DFT results

the learned potential PET-MAD, at its own relaxed structure and not DFT's gives orthorhombic LaBiZnO₄ (space group #33) a MLIP-relaxed volume of 14.85 Å3/atom, a MLIP formation energy (MLIP-relaxed structures) of -2.215 eV atom⁻¹ and a MLIP energy above competing phases (MLIP-relaxed structures) of 77 meV/atom.